compound  space group  case  method  calculated band gap [eV]
(110)-oriented tetragonal Ta5WRu4 surface  P4/mmm  9.0 Å film  HSE06 hybrid DFT  0.00
monoclinic V5Al  C2/m  -  DFT (PBEsol)  0.00